Computed values

According to PET-OMat-S (machine-learned potential), In2Zn2NiPdTi2 (space group No. 115) has a lowest zone-center optical phonon frequency (negative if imaginary) of 26.06 cm^-1.

At the r2SCAN meta-GGA level, Pd3NiZrHf2As4 (space group No. 6) shows a N(E_F) with SOC of 0.12 per eV per atom.